First-principles data

According to DFT (r2SCAN), rock-salt InP (space group Fm-3m) has an energy above the convex hull of 277 meV per atom, a cohesive energy of 2.99 eV per atom, an electronic DOS g(E_F) of 0.56 per eV per atom, a bare Sommerfeld coefficient of 2.66 mJ/(mol K²) and a density of 5.84 g/cm3. When InP (F-43m) is measured, the cohesive energy is 155.7 kcal/mol (298 K). When InP (cubic, F-43m) is measured, the density is 4.79 g/cm³.
According to DFT (r2SCAN), monoclinic Fe5Co3 (space group P2/m, #10) has an energy above the convex hull of 19 meV per atom, a cohesive energy of 4.85 eV per atom, an electronic DOS g(E_F) of 0.37 per eV per atom, a bare Sommerfeld coefficient of 6.88 mJ/(mol K²) and a density of 8.26 g/cm3.